DFT results

At the HSE06 with spin–orbit coupling level, electrons in BaSi6ON8 (Imm2) shows a highest power factor over relaxation time (300 K) of 19 ×10¹⁰ W/(m K² s), a highest power factor over relaxation time (600 K) of 40 ×10¹⁰ W/(m K² s) and a highest power factor over relaxation time (900 K) of 51 ×10¹⁰ W/(m K² s). At the bond-order (force field) level, CdSe (P42/mnm) (+1.2% shear strain between [110] and [001]) shows a lowest optical phonon at the zone centre (negative if imaginary) of 23.07 cm⁻¹. According to r²SCAN, AuAl (Pnma, no. 62) has an electrons per atom (filled shells, Au 5d) of 9.6, a band centre from the Fermi level (filled shells, Au 5d) of -5.95 eV, an electrons per atom (filled shells, Al 3p) of 2.3 and a band centre from the Fermi level (filled shells, Al 3p) of -4.44 eV. According to r2SCAN with HSE06 band edges, Ni on Al's site in La3BeAlS7 (P63) has a transition level above valence band (+1/0) of 0.37 eV, a transition level below conduction band (+1/0) of 2.64 eV, a transition level above valence band (0/-1) of 0.48 eV, a transition level below conduction band (0/-1) of 2.52 eV, a transition level above valence band (-1/-3) of 2.14 eV and a transition level below conduction band (-1/-3) of 0.87 eV. At the r²SCAN level, Tl2NpTa3O12 (R-3m, no. 166) shows a field gradient Vzz (Tl) of 2.78 ×10²¹ V/m², a field gradient's asymmetry (Tl) of 0.00, a field gradient Vzz (Np) of -4.40 ×10²¹ V/m², a field gradient's asymmetry (Np) of 0.00, a field gradient Vzz (Ta) of 25.1 ×10²¹ V/m² and a field gradient's asymmetry (Ta) of 0.11. According to r²SCAN, Sr2YFe3O8 (P4/mmm, no. 123) has a density of 5.37 g/cm³, an energy above competing phases of -12 meV/atom and a cohesive energy of 5.73 eV/atom. At the r2SCAN+U level, Yb2V2O7 pyrochlore shows a site moments (Yb) of 0.88 μB and a site moments (V) of -0.82 μB. At the HSE level, Mg on Al's site in Ga7AlAs8 (F-43m) shows a transition level above valence band (0/-1) of 0.04 eV and a transition level below conduction band (0/-1) of 1.43 eV.